First-principles data

| formula | symmetry | case | theory | result |
|---|---|---|---|---|
| GeTe6V | No. 12 | - | r2SCAN+rVV10 | second-order elastic constant C11 29.3 GPa; second-order elastic constant C12 13.9 GPa; second-order elastic constant C13 11.0 GPa; second-order elastic constant C22 89.7 GPa; second-order elastic constant C23 17.8 GPa; second-order elastic constant C33 48.7 GPa |
| Mg3Rh2Y2 | No. 12 | - | r²SCAN | formation energy -0.52 eV/atom |
| Pb2S3Sn | No. 71 | - | r²SCAN | lattice constant a 4.186 Å; unit-cell edge length b 5.925 Å; c 12.57 Å; D_calc 6.705 g cm⁻³; nearest-neighbor distance averaged over all atoms 2.939 Å |
| C16H10HgN4O2 | No. 2 | pressure: 1.5 GPa | HSE06+D3(BJ) | calculated minimum vertical band gap 2.493 eV |